DFT results

| Crystal | Method | Result |
|---|---|---|
| Ge/Si0.78125Ge0.21875 on Si(001) | HSE06 + SOC | conduction band offset E_c(Si0.78125Ge0.21875) − E_c(Ge) -0.330 eV; valence band offset E_v(Ge) − E_v(Si0.78125Ge0.21875) 0.830 eV; theoretical energy gap of Ge 0.455 eV; theoretical energy gap of Si0.78125Ge0.21875 0.956 eV |
| Si–Si0.40625Ge0.59375 heterointerface on Si(001) | HSE06 + SOC | conduction band offset E_c(Si0.40625Ge0.59375) − E_c(Si) 0.210 eV; valence band offset E_v(Si) − E_v(Si0.40625Ge0.59375) -0.620 eV; theoretical energy gap of Si 1.123 eV; theoretical energy gap of Si0.40625Ge0.59375 0.713 eV |
| InAs0.875Sb0.125–In0.1875Al0.375Ga0.4375Sb heterointerface on AlSb(001) | HSE06 + SOC | conduction band offset E_c(In0.1875Al0.375Ga0.4375Sb) − E_c(InAs0.875Sb0.125) 1.127 eV; valence band offset E_v(InAs0.875Sb0.125) − E_v(In0.1875Al0.375Ga0.4375Sb) -0.295 eV; theoretical energy gap of InAs0.875Sb0.125 0.102 eV; theoretical energy gap of In0.1875Al0.375Ga0.4375Sb 0.934 eV |
| AlAs0.875Sb0.125–Al0.5Ga0.5As heterointerface on In0.4375Al0.5625P(001) | HSE06 + SOC | conduction band offset E_c(Al0.5Ga0.5As) − E_c(AlAs0.875Sb0.125) 0.328 eV; valence band offset E_v(AlAs0.875Sb0.125) − E_v(Al0.5Ga0.5As) 0.004 eV; theoretical energy gap of AlAs0.875Sb0.125 1.619 eV; theoretical energy gap of Al0.5Ga0.5As 1.951 eV |